Simulation summary

Task: estimate the r2SCAN+rVV10 result for CrHf3Se8 (chromium hafnium selenide) (R-3m).
Answer: single-layer total magnetization 2.78 μB per formula unit, geometric thickness of one layer (without vdW radii) 3.23 Å, lattice strain on going from bulk to free-standing monolayer -0.5 %, interlayer spacing in the crystal 6.29 Å and closest atomic contact between neighboring layers 3.77 Å